Calculations on tetragonal HfTiN2 (P4/nmm) with DFT-r2SCAN yield a unit cell volume of 85.60 Å³ and a number of formula units Z of 2. Calculations on orthorhombic Mg2CdWO6 (Imm2) with SevenNet-0 (machine-learned potential) yield a volume of the unit cell of 316.9 Å³ and a number of formula units Z of 2. Calculations on C11H15N5S (P-1) with r2SCAN+rVV10 yield a unit cell volume of 582.4 Å³ and a number of atoms in the cell of 64. With rev-vdW-DF2, we obtain for rhombohedral PbSiBi2 (R3m) a volume of the conventional unit cell (hexagonal axes, Z = 3) of 404.1 Å³. With PET-MAD-S 1.6 (machine-learned potential), we obtain for orthorhombic HfZr3Si4 (Pmm2) a unit cell volume (8 atoms) of 146.1 Å³. With rVV10, we obtain for tetragonal iron monotelluride (P4/nmm) a conventional cell volume of 89.33 Å³, a number of atoms in the cell of 4 and a volume per atom of 22.33 Å³. Calculations on orthorhombic V3CrFe2 (Cmmm) with DFT-r2SCAN yield a conventional cell volume (24 atoms) of 306.5 Å³. Calculations on rhombohedral RhO2H (rhodium oxyhydroxide) (R-3m) with r2SCAN+rVV10 yield a unit cell volume (hexagonal axes) of 108.8 Å³ and a number of formula units Z of 3. Calculations on orthorhombic Ca3CdO4 (Imm2) with DFT-r2SCAN yield a conventional cell volume of 256.8 Å³, a number of formula units Z of 2 and a volume per atom of 16.05 Å³. Calculations on trigonal Ag3Cu4Al3 (P3m1) with DFT-PBEsol yield a unit cell volume (10 atoms) of 142.1 Å³ and a volume per atom of 14.21 Å³. Calculations on Pd5Ag4 (C2/m) with EAM (force field) yield a cell volume (18 atoms) of 280.1 Å³. With DFT-r2SCAN, we obtain for triclinic LaMnFeCrN4 (P1) a cell volume of 897.1 Å³, a number of formula units Z of 9 and a volume per atom of 12.46 Å³. With r2SCAN+D4, we obtain for monoclinic Na2Ga2OSe3 (C2) a unit cell volume (Z = 2) of 350.9 Å³. With DFT-PBEsol, we obtain for orthorhombic AlBN2 (Pmn2_1) a conventional cell volume of 64.00 Å³ and a number of formula units Z of 2. With r2SCAN+rVV10, we obtain for hexagonal MoN2 (molybdenum dinitride) (P6_3/mmc) a unit cell volume (Z = 2) of 56.34 Å³. Calculations on MgCdZn2S3Se (Cm) with DFT (LDA) yield a volume of the conventional unit cell (16 atoms) of 341.9 Å³. Calculations on orthorhombic AlGa3N4 (Pmm2) with DFT (LDA) yield a volume of the unit cell of 102.0 Å³ and a number of formula units Z of 1. Calculations on tetragonal CoZn (P4/mmm) with DFT-r2SCAN yield a conventional cell volume of 24.12 Å³ and a number of atoms in the cell of 2. Calculations on tetragonal Cs2AlCl5 (I4mm) with DFT-PBEsol yield a volume of the unit cell (Z = 2) of 530.6 Å³. With r2SCAN+rVV10, we obtain for monoclinic Al15GeTe8S16 (Cm) a unit cell volume of 2024 Å³ and a number of formula units Z of 2. Calculations on tetragonal CaCu16Be7Ge8Te32 (P-4) with HSEsol yield a unit cell volume of 1633 Å³ and a number of formula units Z of 1. With DFT-PBEsol, we obtain for rhombohedral CaMn3SiGe3O12 (R-3) (remark: not the ground state) a volume of the unit cell (hexagonal axes) of 578.6 Å³ and a number of atoms in the cell of 60. With r2SCAN+rVV10, we obtain for zircon-type ScPO4 (I41/amd) a volume of the unit cell (Z = 4) of 249.6 Å³. With DFT-r2SCAN, we obtain for monoclinic Cu4WO5 (C2/m) a cell volume of 517.2 Å³ and a number of atoms in the cell of 40.